At the r2SCAN meta-GGA level, Y2GaTe (Cmcm, #63) shows a cell volume V of 424.6 Å³ and a number of formula units Z of 4.
According to SevenNet-l3i5 (machine-learned potential), TaCoRh6 (P4/mmm, #123) has a volume of the conventional unit cell of 114.1 Å³ and a number of atoms in the cell of 8.
At the SevenNet-0 (machine-learned potential) level, PdTeI (P4_2/mmc, #131) shows a volume of the conventional unit cell (12 atoms) of 385.3 Å³.
At the MACE-MPA-0 (machine-learned potential) level, Be2Mg2Se3Te (R3m) shows a volume of the unit cell (hexagonal axes) of 563.0 Å³ and a number of formula units Z of 3.
At the optB88-vdW level, B19 MoIr (Pmma, #51) shows a volume of the unit cell of 60.24 Å³ and a number of atoms in the cell of 4.
At the GGA-PBEsol level, InCl (Cmcm, #63) shows a unit-cell volume of 219.4 Å³ and a number of formula units Z of 4.
At the HSEsol level, Al5P2As2N (R3m, #160) shows a unit cell volume (hexagonal axes, 30 atoms) of 568.5 Å³.
According to vdW-DF2, rock salt SrO has a unit cell volume (8 atoms) of 146.5 Å³ and a volume per atom of 18.31 Å³.
At the BEEF-vdW level, scheelite LuNbO4 (I4_1/a, #88) shows a unit-cell volume (Z = 4) of 297.9 Å³.
At the GGA-PBE level, alpha-cristobalite-like CO2 shows a volume of the unit cell (12 atoms) of 93.12 Å³ and a volume per atom of 7.760 Å³.
According to vdW-DF3-opt2, PbBi2CdO6 (R-3, #148) has a conventional cell volume (hexagonal axes, Z = 3) of 477.6 Å³ and a volume per atom of 15.92 Å³.
According to HSE06 hybrid DFT, Hf2Mo (I4/mmm, #139) has a conventional cell volume of 121.1 Å³ and a number of formula units Z of 2.
At the GGA-PBEsol level, GaAl4As5 (I-4, #82) shows a unit cell volume of 459.6 Å³ and a number of formula units Z of 2.
At the r2SCAN meta-GGA level, KZnN (Cmcm, #63) shows a cell volume V of 293.6 Å³ and a number of atoms in the cell of 12.
According to MACE-MPA-0 (machine-learned potential), BaSrZr2O6 (Fm-3m) has a unit cell volume of 604.1 Å³, a number of atoms in the cell of 40 and a volume per atom of 15.10 Å³.
At the PET-OMat-S (machine-learned potential) level, Y3ScAg2 (P4/mmm, #123) shows a cell volume (6 atoms) of 153.8 Å³.